Computed values

We ran a constant relaxation time in r2SCAN with spin-orbit coupling on cubic Al4Ru4Fe4Nb3Ta (space group P-43m) (temperature: 300, doping: 20) and found that its S (n-type, 10²⁰ cm⁻³, 300 K, constant τ) is -76 μV/K and its thermopower at 300 K for hole doping of 10²⁰ cm⁻³ within the constant scattering time approximation is 154 μV/K.